Simulation summary

1. Cu2B2SeS3 (#5): DFT (r2SCAN) ε(0) 9.3
2. YMgAg4 (C2/m): DFT (r2SCAN) interband ε2 at 0.5 eV 45, interband ε2 at 0.75 eV 28, interband ε2 at 1 eV 26, interband ε2 at 1.25 eV 24, interband ε2 at 1.5 eV 18, interband ε2 at 2 eV 11